First-principles data

[hybrid DFT (HSE06)] Cu3Au-type PtCu3, +3% uniaxial strain along [110], other dimensions held: lowest optical phonon at the zone centre (negative if imaginary) = 128.4 cm⁻¹
[PET-OMat-S (machine-learned potential)] tetragonal Mo7 Ta1 [P4/mmm, #123]: lowest optical phonon at the zone centre (negative if imaginary) = 130.3 cm⁻¹
[DFT (r2SCAN)] tetragonal O4 Pb3 Sn1 [I4mm, #107]: lowest optical phonon at the zone centre (negative if imaginary) = 66.55 cm⁻¹
[DFT (PBEsol)] rhombohedral Cd3 Mg1 S2 Se2 [R-3m, #166]: lowest optical phonon at the zone centre (negative if imaginary) = 40.94 cm⁻¹
[MACE-MPA-0 (machine-learned potential)] orthorhombic C1 N1 Nb1 Ta1 [Pmn2_1, #31]: lowest optical phonon at the zone centre (negative if imaginary) = 108.1 cm⁻¹
[GFN1-xTB (tight binding)] orthorhombic ordered Sn0.125Ge0.25Si0.625 [Pmm2, #25], -2.4% biaxial strain in the (100) plane: lowest optical phonon at the zone centre (negative if imaginary) = 40.60 cm⁻¹
[DFT (r2SCAN)] orthorhombic Ca2 Mn1 O3 [Immm, #71], on the lattice of Ca2CuO3: lowest optical phonon at the zone centre (negative if imaginary) = 180.4 cm⁻¹
[DFT (PBEsol)] orthorhombic Bi1 Ga1 O4 [Cmmm, #65] (remark: doubtful): lowest optical phonon at the zone centre (negative if imaginary) = 88.08 cm⁻¹
[SevenNet-l3i5 (machine-learned potential)] rhombohedral Ba1 F6 Os1 [R-3, #148]: lowest optical phonon at the zone centre (negative if imaginary) = 67.65 cm⁻¹
[rVV10] Hf2SiPTe2 [P-4m2]: lowest optical phonon at the zone centre (negative if imaginary) = 56.45 cm⁻¹
[DFT (r2SCAN)] rhombohedral ordered AlP0.25As0.75 [R3m, #160], +2% biaxial strain in the (0001) plane: lowest optical phonon at the zone centre (negative if imaginary) = 65.86 cm⁻¹, mean lattice thermal conductivity at 300 K = 53.50 W/(m K), lattice thermal conductivity across the c axis at 300 K = 60.60 W/(m K), mean lattice thermal conductivity at 300 K with a single isotope of each element = 53.50 W/(m K)
[DFT (r2SCAN)] tetragonal Hf1 In6 Mg2 Zr3 [I4mm, #107], at 3 GPa: lowest optical phonon at the zone centre (negative if imaginary) = 53.32 cm⁻¹
[DFT (r2SCAN)] tetragonal Au1 Hf1 Zr4 [P4/mmm, #123]: lowest optical phonon at the zone centre (negative if imaginary) = 55.90 cm⁻¹
[hybrid DFT (HSE06)] trigonal C1 F2 N2 Sr2 [P-3m1, #164], -1% uniaxial strain along [1-100]: lowest optical phonon at the zone centre (negative if imaginary) = 72.18 cm⁻¹
[DFT (PBEsol)] orthorhombic Ga1 Mn4 Si4 Zn3 [Amm2, #38], on the lattice of Mn4Zn3GaGe4: lowest optical phonon at the zone centre (negative if imaginary) = 100.1 cm⁻¹
[DFT (r2SCAN)] orthorhombic ordered Si0.5Ge0.5 [Fmmm, #69], at 1 GPa: lowest optical phonon at the zone centre (negative if imaginary) = 112.9 cm⁻¹